First-principles data

| formula | symmetry | theory | magnetization M [Bohr magnetons per atom] |
|---|---|---|---|
| Rb2ZrF6 | P-3m1 | r2SCAN0 | 0.00 |